DFT results

[r2SCAN+rVV10] Cr(110) on YSi(010) (CrB structure): ideal work of separation = 2.60 J/m^2, Wad (capped at 2γ_metal) = 2.60 J/m^2, Young's contact angle = 100 °, interface spacing = 2.44 angstrom
[r2SCAN+rVV10] InSe(0001) [P6_3/mmc]/KCuO2(010) interface: ideal work of separation = 0.158 J/m^2, shortest distance across the interface = 3.26 angstrom, interface dipole (ID) = 1.08 eV
[r2SCAN+rVV10] Li(110)/Pd2Si(10−11) interface (remark: this method failed its lab check): ideal work of separation = 2.29 J/m^2, Wad (capped at 2γ_metal) = 1.10 J/m^2, Young's contact angle = 0 °
[r2SCAN+rVV10] Ba(110)/V2C(110) interface: ideal work of separation = 1.98 J/m^2, Wad (capped at 2γ_metal) = 0.80 J/m^2, Young's contact angle = 0 °, interface spacing = 2.11 angstrom
[r2SCAN+rVV10] Ba2ZrO4(001)/Pb2ZrTiO6(110) [perovskite (100)] interface: ideal work of separation = 2.77 J/m^2, shortest distance across the interface = 1.96 angstrom, interface dipole (ID) = -2.14 eV
[r2SCAN+rVV10] Cmc21 Ge2ON2(010) on P6322 BaAl2O4(0001): ideal work of separation = 2.33 J/m^2, shortest distance across the interface = 1.83 angstrom, interface dipole (ID) = 1.48 eV
[r2SCAN+rVV10] Cmcm BaZnOS(010) on I-42d CuGaS2(101): ideal work of separation = 0.725 J/m^2, shortest distance across the interface = 2.25 angstrom, interface dipole (ID) = -0.749 eV
[r2SCAN+rVV10] I4/mcm Ta2Si(101) on I41/amd BaCu2O2(112) (remark: this method failed a lab check: work of separation): ideal work of separation = 2.75 J/m^2
[r2SCAN+rVV10] ZnSe(110)/Bi2S3(100) interface: ideal work of separation = 0.374 J/m^2, shortest distance across the interface = 2.49 angstrom, interface dipole (ID) = 0.661 eV
[r2SCAN+rVV10] ZnTe(110)/Si2CN4(100) interface: ideal work of separation = 0.485 J/m^2, shortest distance across the interface = 1.94 angstrom, interface dipole (ID) = -1.14 eV
[r2SCAN+rVV10] ZnTiO3(0001)/Mg2Si(111) interface: ideal work of separation = 1.61 J/m^2, shortest distance across the interface = 1.97 angstrom, interface dipole (ID) = 0.309 eV
[r2SCAN+rVV10] Ta2Se3(10-1)/Mg2GeO4(110) interface (remark: this method failed a lab check: work of separation): ideal work of separation = 0.53 J/m^2
[r2SCAN+rVV10] Cu(100)/Ir(100) interface: ideal work of separation = 4.44 J/m^2, shortest distance across the interface = 2.43 angstrom, contact potential difference Φ(Cu) − Φ(Ir) = -0.972 eV
[r2SCAN+rVV10] Ba4Ta2O9(10-12)/MgF2(110) interface: ideal work of separation = 0.759 J/m^2, shortest distance across the interface = 1.95 angstrom, interface dipole (ID) = -1.20 eV
[r2SCAN+rVV10] Im-3m Na(110) on Pnma Cr3C(010), fit 3: ideal work of separation = 1.60 J/m^2, shortest distance across the interface = 2.89 angstrom, contact potential difference Φ(Na) − Φ(Cr3C) = -1.82 eV
[r2SCAN+rVV10] ScAl3(110)/Ru(10-10) interface, fit 4: ideal work of separation = 3.94 J/m^2, shortest distance across the interface = 2.42 angstrom, contact potential difference Φ(ScAl3) − Φ(Ru) = -1.27 eV